PET-MAD-S 1.6 (machine-learned potential) run on Hg5STe4 (space group R3m) finished: cell volume (hexagonal axes) = 1009 Å³, number of atoms in the cell = 30
r2SCAN run on Ru₃OsB₈ (space group Pmm2, no. 25) finished: cell volume = 108.1 Å³, number of formula units Z = 1